Calculated properties

| Crystal | Symmetry | Method | Remark | Result |
|---|---|---|---|---|
| Fe$_2$TaSc | No. 225 | r²SCAN | - | total magnetic moment 0.00 μB per formula unit |
| NdKS$_2$ | No. 166 | PBEsol+SOC | other calculations of this phase find no net moment | total magnetic moment per formula unit 2.97 μB |
| CuAgCo$_2$ | No. 10 | PBEsol | another spin order may be lower | total magnetic moment per formula unit 3.27 μB |
| NbPrSrBaO$_6$ | No. 2 | r2SCAN+rVV10 | 4f moments left out | total spin moment 0.00 μB per formula unit |
| Co$_4$TaGe$_4$ | No. 11 | r²SCAN | - | total spin moment 0.00 μB/formula unit |
| Co$_3$P$_2$O$_8$ | No. 64 | HSE06 | - | magnetic moment 0.00 μB per formula unit |
| FeCrO$_3$ | No. 148 | RPBE | - | magnetic moment 2.0 μB/formula unit |
| Ni$_3$B$_2$O$_6$ | No. 58 | revPBE+D3 | D3 may have made this false; in its own antiferromagnetic order | magnetic moment 0.00 μB per formula unit |
| BaNaBN$_2$ | No. 63 | PBE | - | net magnetic moment 0.00 μB per formula unit |
| Ba2RuPbO6 | P4/mmm | r²SCAN | another spin order may be lower | magnetic moment 2.93 μB/formula unit |
| Ba$_2$CN$_2$F$_2$ | No. 64 | r²SCAN | - | magnetic moment 0.00 μB per formula unit |
| TaWS4 | Pmm2 | rev-vdW-DF2 | - | magnetic moment 0.00 μB per formula unit |
| Ti3MnAl2 | Cmmm | r²SCAN | - | net magnetic moment 1.01 μB per formula unit |
| B19 AuTi martensite | - | HISS | other calculations of this phase find no net moment | total spin moment 1.46 μB/formula unit |
| Ge$_5$Te$_2$ | No. 115 | r2SCAN+D4 | - | total spin moment 0.00 μB/formula unit |
| CaSc4B4ON2 | P3m1 | r²SCAN | - | total spin moment per formula unit 0.00 μB |
| Ag$_2$RbPS$_4$ | No. 121 | HSEsol | - | net moment 0.00 μB/formula unit |
| Th2COCl2 | P-4m2 | r2SCAN+rVV10 | - | magnetic moment per formula unit 0.00 μB |
| Ru3Co4Ni | Amm2 | PW91 | another spin order may be lower | net moment per formula unit 5.61 μB |
| ScHf2N3 | P63mc | r²SCAN | - | net magnetic moment 0.00 μB per formula unit |
| RuPbO$_3$ | No. 221 | PBE | another spin order may be lower | magnetic moment per formula unit 1.47 μB |
| Pd$_4$Sc$_3$ | No. 148 | r²SCAN | - | magnetic moment 0.00 μB/formula unit |
| KLi(NO3)2 | R-3 | r²SCAN | - | magnetic moment 0.00 μB/formula unit |
| SiB$_8$O$_8$F$_{12}$ | No. 1 | r²SCAN | - | magnetic moment 0.00 μB per formula unit |